Simulation summary

ThCoB4 (Cmmm)
functional: r2SCAN
volume of the conventional unit cell (24 atoms): 254.2 Å³

Zr6Fe2Ir (Immm)
functional: r2SCAN
volume of the unit cell: 690.8 Å³
number of atoms in the cell: 36

CsPuO4 (P21/c)
functional: r2SCAN+U
volume of the unit cell: 442.8 Å³
number of atoms in the cell: 24
volume per atom: 18.45 Å³

AlSi5Mo2Ru4 (I4/mmm)
functional: r2SCAN
cell volume (Z = 2): 310.5 Å³

GaAlNAs (Pmm2)
functional: LDA
unit cell volume (4 atoms): 62.73 Å³

cubic tin telluride
functional: PBEsol
unit cell volume (Z = 4): 248.8 Å³

Sc6Ni2RuIr3 (C2/m)
functional: r2SCAN+rVV10
volume of the unit cell: 386.1 Å³
number of atoms in the cell: 24

Ca3CdO4 (Pm-3m)
functional: PET-OMAD-S (machine-learned potential)
unit cell volume (Z = 1): 106.9 Å³

Au2CdHfSe2Te2 (Fmm2)
functional: PBEsol
unit-cell volume: 924.5 Å³
number of atoms in the cell: 32

BaAg6Si2 (P4/mmm)
functional: r2SCAN
cell volume: 178.5 Å³
number of atoms in the cell: 9

Ag12CuIn3 (P4/mmm)
functional: r2SCAN
cell volume (16 atoms): 284.1 Å³

bismuth selenochloride (Pnma)
functional: MACE-MPA-0+D3(BJ) (machine-learned potential)
volume of the unit cell: 332.3 Å³
number of formula units Z: 4